crystal; space group; case; measured; theory; remark; result
tetragonal Zn5Rh4Ni; P4/mmm, tetragonal; -; -; r2SCAN meta-GGA; -; "intraband plasma frequency Ω_p 5.9 eV; ⟨v_F²⟩^(1/2) 0.65 ×10⁶ m/s; logarithmic average phonon frequency ω_log 15 meV; ħω̄_2 17 meV; Eliashberg function moment 2∫ω α²F(ω) dω 48 meV²; phonon energy ħω where cumulative λ(ω) reaches λ/2 15 meV"
Sr2Rh5B4; Fmmm; -; -; r2SCAN meta-GGA; -; highest phonon energy ħω_max 83 meV
tetragonal Ga12MgSc3; P4/mmm, tetragonal; -; -; r2SCAN meta-GGA; -; ρλ product along the least favorable axis 12.1 ×10⁻¹⁶ Ω m²
tetragonal AuVTi; P4/nmm, tetragonal; -; -; r2SCAN meta-GGA; -; "average volume of titanium atoms by Bader partitioning 11.4 Å³; average volume of vanadium atoms by Bader partitioning 15.8 Å³; average volume of gold atoms by Bader partitioning 21.3 Å³"
Cu on Cd2SeTe(001); -; -; -; r2SCAN with HSE06 band edges; "this method failed a lab check: a barrier's change between two contacts on one III–V crystal; this method failed a lab check: a barrier's change between two nitrides or other such compounds on Si or Ge"; Schottky barrier Φ_p 1.06 eV
eta-Ni3W3C; -; -; -; r2SCAN meta-GGA; -; g(E_F) 0.86 per eV per atom
tetragonal Cu2AgSbS4; I-42m, tetragonal; (102) face, outermost layer Cu2AgSbS4, subsurface Cu2AgSbS4; -; r2SCAN meta-GGA; -; direction-averaged surface stress (tensile positive) 0.5 N/m
tetragonal TiCu2Rb2Se4; P42/mcm, tetragonal; -; -; r2SCAN+rVV10; -; "crystallographic density D_x 4.86 g/cc; decomposition energy ΔE_d (compound minus competing phases) -69 meV/atom; cohesive energy 3.97 eV/atom"
orthorhombic Ga3Al5N8; C222, orthorhombic; under uniaxial strain of -1.5% in the [100] direction; -; DD-r2SCANH; -; theoretical lowest direct bandgap 4.243 eV
tetragonal SnCu2Au2Sb; I4mm, tetragonal; -; -; MACE-MPA-0 (machine-learned potential); -; formation energy -0.06 eV/atom
monoclinic LaCN2Br; P21/m, monoclinic; 600 K; -; r2SCAN meta-GGA; -; "ω at 50% κ_ph accumulation (100 nm grains) 68 cm-1; ω at 90% κ_ph accumulation (100 nm grains) 152 cm-1"
PtAg3; Pm-3m; -; -; MS-PBEl; -; avg. Fermi velocity v_F 8.180 10⁵ m/s
monoclinic Rh2Nb5Ta5; C2/m, monoclinic; -; -; r2SCAN meta-GGA; -; "5d orbital population per Ta atom (occupied states) 4.0; DOS-weighted average of E − E_F over occupied Ta 5d states -2.03 eV; 4d orbital population per Nb atom (occupied states) 4.2; DOS-weighted average of E − E_F over occupied Nb 4d states -2.12 eV; 4d orbital population per Rh atom (occupied states) 8.2; DOS-weighted average of E − E_F over occupied Rh 4d states -3.38 eV"
tetragonal TiZnCu2S4; I-42m, tetragonal; 300 K; -; r2SCAN meta-GGA; -; "ω at 50% κ_ph accumulation (100 nm grains) 48 cm-1; ω at 90% κ_ph accumulation (100 nm grains) 102 cm-1"
hexagonal Ga3Ti4; P6/mmm, hexagonal; -; -; r2SCAN meta-GGA; -; "C11 278 GPa; C12 53.1 GPa; C13 66.1 GPa; C33 244 GPa; C44 104 GPa"
orthorhombic Bi2Se2S; Pnma, orthorhombic; S(i) center; -; r2SCAN+rVV10 with HSE06 band edges; -; "zero-phonon line (ZPL) for hole capture at q = +1 0.87 eV; classical hole capture barrier from the configuration coordinate diagram (initial charge +1) 0.05 eV"
monoclinic TaSeBr; C2/m, monoclinic; -; -; vdW-DF-cx; -; net spin moment 0.00 μB per atom
orthorhombic GaScMnS4; Pnma, orthorhombic; 600 K; -; r2SCAN meta-GGA; -; "single-grain lattice thermal conductivity κ_l (a axis, 100 nm grain) 1.1 W/m·K; lattice contribution to the thermal conductivity along b within one grain of size 100 nm 1.4 W/m·K; intragranular κ_lat along the c axis (grain size 100 nm) 1.5 W/m·K"
orthorhombic WMg3N3; Cmcm, orthorhombic; -; -; r2SCAN meta-GGA; -; formation energy -0.77 eV/atom
hexagonal IrAuS2; P63/mmc, hexagonal; -; -; HSE06 hybrid DFT; -; "theoretical min. direct gap 2.42 eV; theoretical E_gap with SO coupling 2.07 eV; theoretical minimum direct band gap with spin-orbit coupling 2.41 eV"
orthorhombic TiF3; Cmmm, orthorhombic; -; TiF3 (VF3 type, R-3c): Curie-Weiss temperature = -75 K; r2SCAN+U; -; "Neel temperature 33 K; mean-field ordering temperature 67 K; Curie–Weiss temperature -69 K; magnon bandwidth 35 meV; maximum spin-wave velocity 19 km s⁻¹; minimum spin-wave velocity 5.4 km s⁻¹"
hexagonal ZnNi3Y2; P63/mmc, hexagonal; -; -; r2SCAN meta-GGA; metallic, and in good metals electrons carry most of the heat; "Pugh's ratio B/G 2.37; longitudinal elastic wave velocity (v_l) 4.89 km s⁻¹; shear-wave speed c_s 2.54 km s⁻¹; average acoustic velocity 2.84 km s⁻¹; Debye temperature 336 K; minimal lattice thermal conductivity (k_min) 0.88 W/m·K"
Sr2DyRuO6; P21/c; at 600 K; -; r2SCAN meta-GGA; -; "median free path of the heat carriers 11 nm; thermal-conductivity-weighted median phonon group velocity 2.8 km s⁻¹; median lifetime of heat-carrying phonons 3.5 ps"
cubic Cu6PdMg12; Im-3, cubic; -; -; r2SCAN meta-GGA; -; "4d orbital population per Pd atom (occupied states) 9.7; DOS-weighted average of E − E_F over occupied Pd 4d states -3.41 eV; 3d orbital population per Cu atom (occupied states) 9.9; DOS-weighted average of E − E_F over occupied Cu 3d states -3.32 eV"
CdMn2Br6; C2/m; -; -; HSE06 hybrid DFT; -; theoretical min. direct gap 4.03 eV
tetragonal SnMgEr; I4/mmm, tetragonal; -; -; r2SCAN meta-GGA; -; phonon energy at which the cumulative resistivity at 77 K reaches 50% of its total 14 meV
ZrIrAl; Pnma; -; -; r2SCAN meta-GGA; -; "free-carrier plasma frequency 3.43 eV; rms electron group velocity at E_F 3.94 ×10⁵ m/s; figure of merit ρ_0λ 17.6 ×10⁻¹⁶ Ω m²; lowest free-carrier plasma energy 2.76 eV; maximum plasma frequency 3.79 eV; resistivity scaling figure of merit ρλ for the best axis 14.4 ×10⁻¹⁶ Ω m²"
orthorhombic GeS2; Fdd2; at 300 K; -; r2SCAN+rVV10; -; "κ_lat 0.97 W/m·K; lattice thermal conductivity κ_l in the absence of isotopic disorder 0.99 W/m·K; lattice thermal conductivity of a polycrystal with 100 nm grains 0.80 W/m·K; lattice thermal diffusivity α_L 0.68 mm²/s; volumetric heat capacity at constant volume 1.43 MJ/(m³ K); heat-capacity-weighted anharmonic phonon linewidth as a percentage of frequency 2.2"
monoclinic Zr2SbSe6; C2/m, monoclinic; -; -; r2SCAN+rVV10; -; "wavelength of the dip in R(λ) 570 nm; dip reflectance 29 %"
monoclinic W2CoCl10; Cc, monoclinic; -; -; r2SCAN+U+rVV10; -; "band gap pressure coefficient -64.6 meV/GPa; theoretical band gap volume deformation potential 1.05 eV; theoretical direct band gap deformation potential ∂E_g,dir/∂ln V 1.14 eV; relative change in magnetic moment per unit volumetric strain, (dM/M)/(dV/V) 0.02; bulk modulus (K) 16.3 GPa"
monoclinic VTaInO6; C2/c, monoclinic; -; -; r2SCAN+U shifted to the HSE06 gap; -; "static index of refraction (electronic only) 2.19; electronic dielectric constant 4.80; refractive index n (λ = 589 nm) 2.28; birefringence Δn at long wavelengths 0.213; birefringence at a wavelength of 589 nm 0.230; absorption threshold for vertical transitions at α = 1 μm⁻¹ 2.62 eV"
YCu3Ga2; P63/mmc; -; -; r2SCAN meta-GGA; -; "bare intraband plasma frequency ħω_p 5.42 eV; minimum unscreened plasma energy over polarizations 4.19 eV; lowest plasmon energy ħω_pl 14.09 eV; plasmonic figure of merit −ε′/ε″ at 633 nm 0.57; total solar absorptance of an opaque surface 34 %; luminous transmittance of a 10 nm thick film 35 %"